Formula  Space group  Theory  450 nm reflectance [%]  550 nm reflectance [%]  633 nm reflectance [%]  650 nm reflectance [%]
C2 Mn2 Zr1  P-3m1  DFT-r2SCAN  47  48  52  53
Cu4 Ga4 Sr1  I4/m  DFT-r2SCAN  64  65  64  64
Ti3CoPd2  P4/mmm  DFT-r2SCAN  46  43  49  50
Ga1 Pd2 Pt7 Sb2  Cmmm  DFT-r2SCAN  61  61  63  63
Bi9 La2 Sr1  P4/mmm  r2SCAN+rVV10  64  68  73  73
Au3 Fe1 Sc4  P4/mmm  DFT-r2SCAN  34  37  51  53
Ca2Pd2Al  Immm  DFT-r2SCAN  50  61  62  62
C1 In1 Nb2  R3m  DFT-r2SCAN  48  46  48  49
Mg5 Pd6 Si1  Cmmm  DFT-r2SCAN  38  57  70  72
Au1 Sn1 Te3 Y1  Cmcm  r2SCAN+rVV10  55  52  49  49
Sc1 Ti2 Zn3  P4/mmm  DFT-r2SCAN  50  51  53  54
Cu1 In1 Y4  P21/m  DFT-r2SCAN  45  52  53  53
La2 P4 Sc1 Zr1  P2/m  DFT-r2SCAN  39  39  38  37
Au4 Ba8 Pd1  R-3m  DFT-r2SCAN  41  58  59  59
Ge4 La3 Rh4  I-43m  DFT-r2SCAN  48  48  49  51
As1 La1 O1 Ru1  P4/nmm  DFT-r2SCAN  36  42  50  48
TaGe2  P6222  DFT-r2SCAN  56  58  55  53
SrPdBi  P-6m2  r2SCAN+rVV10  53  39  26  23
Mg2 Sr1  Imma  DFT-r2SCAN  70  75  79  79
La2 Ni1 Pd1  Amm2  DFT-r2SCAN  49  52  57  58
Y2Au6Ga  P-3m1  DFT-r2SCAN  60  73  72  71
Al5 La2 Pt4  Fmmm  DFT-r2SCAN  46  53  52  51
Ca4Au3Ge  I4/mmm  DFT-r2SCAN  41  69  75  76
ScAuAl  P-62m  DFT-r2SCAN  50  53  54  55